First-principles data

Task: estimate the r²SCAN+rVV10 result for Bi₂Fr₂Pt in Cmcm.
Answer: number of 5d electrons per platinum atom in filled states 9.2, Pt 5d-band center vs. VBM (occupied states) -1.96 eV, number of 6s electrons per bismuth atom in filled states 1.8, Bi 6s-band center vs. VBM (occupied states) -10.35 eV, number of 6p electrons per bismuth atom in filled states 3.7 and Bi 6p-band center vs. VBM (occupied states) -1.75 eV

Task: estimate the r2SCAN result for MgHfMoO6 in P42nm.
Answer: rigidity modulus 88.6 GPa, modulus of elasticity 228 GPa, Poisson's ratio σ 0.28, density 6.35 g/cc, B 174 GPa and universal anisotropic index 1.4

Q: What does r2SCAN give for Cd-site Ag (AgCd) in AlCdSbTe in R3m (site fraction 1/7) (remark: doubtful)?
A: The ΔE_sub is 1.3 eV.

Task: estimate the HSE06 result for Ho₂O₆S in C2/c.
Answer: ion-clamped dielectric constant 3.39, refractive index 1.84, optical anisotropy Δn 0.073, reflectance in the transparent region below the gap 0.088 and high-frequency polarizability α∞ 11.0 Å³ per formula unit

Task: estimate the r²SCAN+rVV10 result for Mg2WSe5 in P2.
Answer: formation energy -0.9 eV per atom

Task: estimate the HSE06 result for MoO₅S in P4/n (temperature: 300).
Answer: c-axis κl at T = 300 K obtained by solving the BTE at the HSE06 level 3.27 W/mK

Q: What does r²SCAN+rVV10 give for F₂OTe in Pca2₁?
A: The number of 5s electrons per tellurium atom in filled states is 1.5, the Te 5s-band center vs. VBM (occupied states) is -7.74 eV, the number of 5p electrons per tellurium atom in filled states is 1.7, the Te 5p-band center vs. VBM (occupied states) is -4.45 eV, the number of 2p electrons per oxygen atom in filled states is 5.0 and the O 2p-band center vs. VBM (occupied states) is -2.49 eV.

Q: What does r2SCAN give for C₂SbSc₄Zn in P-6m2?
A: The Sc 3d contribution to N(EF) in states per eV per Sc atom is 0.53, the Zn 3d contribution to N(EF) in states per eV per Zn atom is 0.007, the C 2p contribution to N(EF) in states per eV per C atom is 0.031, the Sb 5s contribution to N(EF) in states per eV per Sb atom is 0.011 and the Sb 5p contribution to N(EF) in states per eV per Sb atom is 0.26.